DFT results

Formula, Space group, Functional, Result
TiNaSe2, R-3m, r²SCAN, unit cell volume (hexagonal axes) 254.5 Å³; number of formula units Z 3
TiCu3LiS4, P-43m, r2SCAN+rVV10, conventional cell volume (Z = 1) 161.4 Å³; volume per atom 17.93 Å³
ArCuSe, P4/nmm, r2SCAN+D4, cell volume (6 atoms) 155.8 Å³; volume per atom 25.97 Å³
CsCl-type AgMg, -, PBEsol, cell volume 35.36 Å³; number of atoms in the cell 2; volume per atom 17.68 Å³
NaGd2F7, R-3m, r²SCAN, volume of the conventional unit cell (hexagonal axes) 441.6 Å³; number of formula units Z 3; volume per atom 14.72 Å³
Cu2SeI2, Pmmm, rev-vdW-DF2, unit-cell volume (Z = 1) 153.1 Å³
MnVSi, P4/nmm, PBE, cell volume V 76.74 Å³; number of formula units Z 2; volume per atom 12.79 Å³
MgK2GeO4, I-4, SevenNet-l3i5 (machine-learned potential), unit-cell volume 258.7 Å³; number of atoms in the cell 16; volume per atom 16.17 Å³